Computed values

Q: What does r²SCAN give for B2 Ni7 Tm3 [P63/mmc]?
A: The atomic volume is 12.7 Å³ per atom.

Q: What does r2SCAN+DMFT at 600 K give for Cr5 N4 Zn1 [Cmcm] (double counting: following, bands: r2scan, kelvin: 600)?
A: The minimum of the magnetic-ion character at the VBM and at the CBM (DMFT, 0 if gapless or if the gap is set by a wide band) is 0.00 %.

Task: estimate the r²SCAN result for As8 Au3 Ni1 [R-3].
Answer: interband ε2 averaged over 800–2500 nm 25

Task: estimate the r2SCAN+rVV10 result for Cl3 N2 P1 Sr6 [C2/m].
Answer: minimum strontium–nitrogen bond distance d_min 2.64 Å, minimum strontium–phosphorus bond distance d_min 2.91 Å and minimum strontium–chlorine bond distance d_min 3.00 Å

Q: What does rSCAN give for NaRbK2OI2 [I4mm]?
A: The enthalpy of formation is -1.51 eV/atom.

Q: What does HSE06 give for Sc5Te3 [P63/mcm]?
A: The magnitude of the largest Sc magnetic moment within atomic spheres is 0.23 μ_B.

Task: estimate the r²SCAN result for Ag1 Al4 Pt3 Y2 [P-4m2].
Answer: orbital-resolved DOS at EF for Y 4d (eV⁻¹ per Y atom) 0.99, orbital-resolved DOS at EF for Pt 5d (eV⁻¹ per Pt atom) 0.28, orbital-resolved DOS at EF for Ag 4d (eV⁻¹ per Ag atom) 0.091 and orbital-resolved DOS at EF for Al 3p (eV⁻¹ per Al atom) 0.53

Q: What does r²SCAN give for Mn1 N6 P2 Pa1 [C2/c]?
A: The hull distance is 0.0 meV per atom, the energy of cohesion is 5.47 eV/atom, the mass density is 6.56 g cm⁻³ and the formation energy per atom including spin-orbit coupling is -0.970 eV/atom.

Q: What does r²SCAN give for the Ag2 Cr3 Ni1 Se8(01-12) surface [R-3m] (top layer 2 Se, then 2 Cr)?
A: The E_vac − EF is 5.60 eV.

Task: estimate the PBE0 result for a boron-for-beryllium substitution neighboring a lithium-for-beryllium substitution in wurtzite BeO [P63mc] (remark: some electrons of B_Be–Li_Be(-4) may be the host's own; B_Be–Li_Be(-4) may not be converged).
Answer: binding energy of the complex for (B_Be-Li_Be)^{-4} from B_Be^{-3} + Li_Be^{-1} (energy released on pairing) -1.40 eV

Task: estimate the vdW-DF-C09 result for Ag2 K1 Rb1 Se2 [P4mm].
Answer: bulk elastic modulus 35 GPa

Task: estimate the r²SCAN result for KGaH4 [P42/nmc].
Answer: computed E_gap 4.97 eV

Q: What does PET-OMat-S (machine-learned potential) give for Co2 Ir1 Nb1 [P4/mmm] (+1.6% equibiaxial strain in (110), other strain components zero)?
A: The lowest q = 0 optical phonon frequency ν_opt (minus sign if imaginary) is 128.8 cm^-1.

Task: estimate the HSE06 result for CsLaGe2O6 [C2/c].
Answer: computed minimum direct band gap 5.42 eV and computed band gap with SOC 5.41 eV

Q: What does r²SCAN give for In1 Pd4 Pt2 [C2/m]?
A: The interband ε2 averaged over 800–2500 nm is 75.

Task: estimate the r2SCAN with spin–orbit coupling result for Cl6 Ge1 Mn1 Tl2 [R-3].
Answer: MAE per unit volume 0.0091 MJ/m³ and magnetic anisotropy energy (MAE) 0.015 meV per magnetic atom

Q: What does LDA give for Y3ScC2S2 [P3m1]?
A: The D(E) averaged from about 0.2 eV below to about 0.2 eV above EF is 0.056 states/eV per atom.

Q: What does HSE06 give for Co3 Mn1 O8 [P63mc]?
A: The computed minimum direct band gap is 2.51 eV.

Q: What does r²SCAN give for Al1 N1 Zr6 [R-3]?
A: The elastic tensor component C11 is 177 GPa, the elastic tensor component C12 is 78.9 GPa, the elastic tensor component C13 is 71.6 GPa, the elastic tensor component C33 is 216 GPa, the elastic tensor component C44 is 40.1 GPa and the elastic tensor component C14 is 9.0 GPa.

Task: estimate the LDA result for Pb4CGe3 [P-4m2] (+3% biaxial strain in the (001) plane, other dimensions held).
Answer: D(E) averaged from about 0.2 eV below to about 0.2 eV above EF 0.282 states/eV per atom

Q: What does r2SCAN with HSE06 band edges give for a carbon-for-phosphorus substitution in Ca4 P8 Sr1 [C2/m] (lattice site 4i, frac. coords [0.45, 0, 0.34])?
A: The transition level ε(+3/+2) measured from the VBM is 0.10 eV, the transition level ε(+3/+2) measured down from the CBM is 1.77 eV, the transition level ε(+2/+1) measured from the VBM is 0.15 eV, the transition level ε(+2/+1) measured down from the CBM is 1.72 eV, the transition level ε(+1/0) measured from the VBM is 0.60 eV and the transition level ε(+1/0) measured down from the CBM is 1.27 eV.

Task: estimate the HSE06 with spin–orbit coupling result for Mo2 Te6 W1 [P3m1].
Answer: σa/τ (undoped, 600 K) 0.0022 ×10¹⁸ per Ω m s and σa/τ (undoped, 900 K) 0.059 ×10¹⁸ per Ω m s

Task: estimate the r2SCAN+rVV10 result for Cu2CdI3Br [Cm].
Answer: minimum copper–bromine bond distance d_min 2.49 Å, minimum copper–iodine bond distance d_min 2.59 Å and minimum cadmium–bromine bond distance d_min 2.64 Å

Task: estimate the r²SCAN result for Ca2 O5 Sn1 Zn1 [Cmc21].
Answer: elastic tensor component C11 269 GPa, elastic tensor component C12 67.7 GPa, elastic tensor component C13 17.2 GPa, elastic tensor component C22 221 GPa, elastic tensor component C23 46.2 GPa and elastic tensor component C33 4.8 GPa

Task: estimate the PBE0@PBE result for Cl3 K2 Rb1 [Immm].
Answer: computed E_gap 7.14 eV

In experiments on BaWO4 (I41/a), the formation enthalpy is -1703 kJ/mol (298 K).
Q: What does B3LYP give for scheelite-type BaWO4?
A: The enthalpy of formation is -2.91 eV/atom.

Task: estimate the r2SCAN+rVV10 result for melt-quenched amorphous Si0.75Ba0.15Al0.1O1.4N0.267 (remark: a learned potential made the glass; the cells have voids; this method failed its lab check; its conductivities tend to be low).
Answer: thermal conductivity at 600 K from Allen-Feldman theory 0.987 W/mK

Task: estimate the r²SCAN result for Ag2ZnF6 [P21/c].
Answer: hull distance 70 meV per atom, energy of cohesion 3.07 eV/atom and mass density 5.01 g cm⁻³

Q: What does r2SCAN+rVV10 shifted to the HSE06 gap give for Li1 Lu1 S1 Te1 [P3m1]?
A: The n(E ⊥ c) at 589 nm is 2.67 and the refractive index at 589 nm for light polarized along c is 2.40.

Q: What does r²SCAN give for In5 Mg1 [P-6m2]?
A: The Re εr at 633 nm wavelength is -43 and the optical dielectric constant (imaginary part, 633 nm) is 13.

Q: What does r²SCAN give for Au1 Y2 Zn7 [P-4m2]?
A: The enthalpy of formation is -0.40 eV/atom.

Q: What does r²SCAN give for Au3 Sc2 [I4/mmm]?
A: The Fermi-level density of states is 0.45 per eV per atom.